Computed values

crystal	space group	system	method	result
In3Sc4Si	Pmm2, orthorhombic	-	r2SCAN	average interband contribution to Im(ε) in the 800–2500 nm range 23
AlGe2NdO7	P21/c, monoclinic	-	r2SCAN	shortest Ge–O distance 1.71 Å; shortest Al–O distance 1.78 Å; shortest Nd–O distance 2.36 Å
CuS7SnY3	P63, hexagonal	T/K = 300	r2SCAN	lattice thermal conductivity κL in the a direction 1.1 W m⁻¹ K⁻¹; lattice thermal conductivity along the b axis 1.1 W m⁻¹ K⁻¹; c-axis phonon thermal conductivity kph 1.4 W m⁻¹ K⁻¹
CdSe4Zn3	Amm2, orthorhombic	-	r²SCAN and r²SCAN+rVV10	optical dielectric constant 6.47; phonon contribution to the static permittivity 3.14; index of refraction 2.54; optical anisotropy Δn 0.008; reflectance in the transparent region below the gap 0.190; high-frequency polarizability α∞ 29.4 Å³ per formula unit
ordered CaAuIn1.5Al0.5	Cm, monoclinic	-	r2SCAN	bulk modulus B 67 GPa
ordered NiSi0.25Ge0.75	Pm, monoclinic	+3% equibiaxial strain in (010)	r2SCAN	calculated band-gap energy 0.00 eV
In3Pd2Y3	P-62m, hexagonal	(20-21) face	r2SCAN	surface formation energy 1.12 J/m²
AgAlLaY	P4mm, tetragonal	-	PET-MAD-S 1.6 (machine-learned potential)	lowest ω_opt(Γ) (< 0 if imaginary) 79.37 cm^-1
defect chalcopyrite Ga2HgS4	-	hole carriers	HSE06 + SOC	thermoelectric power at 600 K and a carrier density of 1e+18 cm⁻³ 754 μV/K; thermoelectric power at 600 K and a carrier density of 1e+19 cm⁻³ 556 μV/K; thermoelectric power at 600 K and a carrier density of 1e+20 cm⁻³ 360 μV/K; thermoelectric power at 600 K and a carrier density of 1e+21 cm⁻³ 175 μV/K
CsTe3TiTl	C2/c, monoclinic	-	r²SCAN+rVV10	Ti-site Vzz -2.15 ×10²¹ V/m²; EFG asymmetry parameter η at the Ti site 0.63; Ti quadrupolar coupling magnitude 12.8 MHz; highest pure quadrupole resonance frequency of titanium 2.64 MHz
Sr2RuSe4	I4/mmm	-	HSEsol	density of states within about 0.2 eV of the Fermi energy 0.344 states/eV per atom
BeGeLa2O6	C2, monoclinic	temperature: 300	HSE06	c-axis κl at room temperature obtained by solving the BTE at the HSE06 level 15.88 W m⁻¹ K⁻¹